Gd3In3Si (Imm2)
functional: r²SCAN
volume of the unit cell (Z = 2): 366.6 Å³
volume per atom: 26.19 Å³

Ir7As5Te3Se8 (R3)
functional: r2SCAN+rVV10
volume of the unit cell (hexagonal axes): 1334 Å³
number of formula units Z: 3

CeTh2O6 (P-3m1)
functional: r2SCAN+U
conventional cell volume (Z = 1): 128.2 Å³
volume per atom: 14.25 Å³

Li10Au3Zn4GaAl2As10 (C222)
functional: HSE06
unit-cell volume: 1069 Å³
number of atoms in the cell: 60

Rh2ZnGa (Fm-3m)
functional: r²SCAN
conventional cell volume: 213.3 Å³
number of formula units Z: 4
volume per atom: 13.33 Å³

SnGe7 (P-43m)
functional: GGA-PBE
cell volume V: 203.4 Å³
number of formula units Z: 1

NaGaO2 (I-42d)
functional: PET-OMat-S (machine-learned potential)
volume of the conventional unit cell (16 atoms): 216.4 Å³

fcc Pd
functional: GFN1-xTB (tight binding)
unit-cell volume (4 atoms): 63.33 Å³

MgPd2Ga (Fm-3m)
functional: r2SCAN-L
unit cell volume (Z = 4): 241.2 Å³

CaCdZnSi2 (I-4m2)
functional: LDA
volume of the conventional unit cell (10 atoms): 187.5 Å³

Ni2CuIn5 (Imm2)
functional: PET-OMAD-S (machine-learned potential)
cell volume (16 atoms): 309.0 Å³

ZrMo3N2 (Amm2)
functional: r²SCAN
unit cell volume: 157.8 Å³
number of atoms in the cell: 12
volume per atom: 13.15 Å³